Simulation summary

* Yb3Ni13B2 in P6/mmm: DFT-r2SCAN N_5d(EF) of Yb in states/(eV·Yb atom) 0.24, N_4f(EF) of Yb in states/(eV·Yb atom) 3.66, N_3d(EF) of Ni in states/(eV·Ni atom) 0.70, N_2p(EF) of B in states/(eV·B atom) 0.21
* cubic MgGaPd2 in No. 225: BEEF-vdW wavenumber of the lowest-lying optical phonon at the Brillouin zone centre (negative if imaginary) 109.1 cm⁻¹
* rhombohedral CdIn4As4Se in No. 160, O-for-As substitution, 3a position with (x, y, z) = (0, 0, 0.05): r²SCAN+rVV10 with HSE06 band edges (0/+) thermodynamic transition level above the valence band edge 0.43 eV, (0/+) thermodynamic transition level below the conduction band edge 0.01 eV
* CuPdAsO6 in P-31c: DFT-r2SCAN elastic tensor component C11 333 GPa, elastic tensor component C12 148 GPa, elastic tensor component C13 98.5 GPa, elastic tensor component C33 215 GPa, elastic tensor component C44 48.6 GPa, elastic tensor component C15 -38.3 GPa
* matlockite lead chlorofluoride: DFT-r2SCAN bulk elastic modulus 54 GPa
* monoclinic AgBiSnTe3 in No. 11: r²SCAN+rVV10 shifted to the HSE06 gap theoretical offset of the absorption onset above the band gap 0.26 eV, direct optical absorption onset E_onset at 10 μm⁻¹ 1.33 eV, optical absorption coefficient for vertical transitions at a wavelength of 589 nm 89 per μm, η_max of an ideal 0.5 μm thick solar cell (direct transitions only) 23.2 %
* Nb3W2Mo4 in P-3m1: DFT-PBEsol (remark: doubtful) DOS near EF (about ±0.2 eV) 0.523 states/eV per atom
* monoclinic Ba2Pt6InSi in No. 12: DFT-r2SCAN N_5d(EF) of Ba in states/(eV·Ba atom) 0.16, N_5d(EF) of Pt in states/(eV·Pt atom) 0.22, N_5s(EF) of In in states/(eV·In atom) 0.071, N_5p(EF) of In in states/(eV·In atom) 0.33, N_3p(EF) of Si in states/(eV·Si atom) 0.33